Calculated properties

According to DFT-r2SCAN, tetragonal Rh1 Sc5 Zn4 (P4/mmm) has a spectral width of the hyperbolic regime of 0.00 eV and an average imaginary part of the interband relative permittivity (800–2500 nm) of 12.

At the DFT-r2SCAN level, CaMgIr (Pnma) shows a spectral width of the hyperbolic regime of 0.00 eV and an average imaginary part of the interband relative permittivity (800–2500 nm) of 29.

At the DFT-r2SCAN level, trigonal Al1 La2 Pd4 Sn1 (P-3m1) shows a spectral width of the hyperbolic regime of 0.00 eV and an average imaginary part of the interband relative permittivity (800–2500 nm) of 26.

At the DFT-r2SCAN level, tetragonal Ca1 In1 Y2 (P4/mmm) shows a spectral width of the hyperbolic regime of 0.00 eV and an average imaginary part of the interband relative permittivity (800–2500 nm) of 30.

At the DFT-r2SCAN level, orthorhombic Ag1 Au2 In1 Y3 Zn2 (Amm2) shows a spectral width of the hyperbolic regime of 0.00 eV and an average imaginary part of the interband relative permittivity (800–2500 nm) of 29.

At the DFT-r2SCAN level, Sr2Au4In3Ga (P-4m2) shows a spectral width of the hyperbolic regime of 0.00 eV and an average imaginary part of the interband relative permittivity (800–2500 nm) of 41.

According to DFT-r2SCAN, tetragonal Al1 Mg4 Pt5 (P4/mmm) has a spectral width of the hyperbolic regime of 0.00 eV and an average imaginary part of the interband relative permittivity (800–2500 nm) of 36.

According to DFT-r2SCAN, tetragonal Mg2 Pd1 Rh2 Zn5 (P4/mbm) has a spectral width of the hyperbolic regime of 0.00 eV and an average imaginary part of the interband relative permittivity (800–2500 nm) of 38.

At the DFT-r2SCAN level, SmZn2 (Imma) shows a spectral width of the hyperbolic regime of 0.00 eV and an average imaginary part of the interband relative permittivity (800–2500 nm) of 36.

At the DFT-r2SCAN level, SnTa3Se6 (P63/mcm) shows a spectral width of the hyperbolic regime of 0.06 eV and an average imaginary part of the interband relative permittivity (800–2500 nm) of 2.4.

According to DFT-r2SCAN, hexagonal Au1 Mg3 Rh2 Y3 (P-62m) has a spectral width of the hyperbolic regime of 0.00 eV and an average imaginary part of the interband relative permittivity (800–2500 nm) of 44.

At the DFT-r2SCAN level, orthorhombic Ag1 N1 Ti2 (Cmcm) shows a spectral width of the hyperbolic regime of 0.00 eV and an average imaginary part of the interband relative permittivity (800–2500 nm) of 40.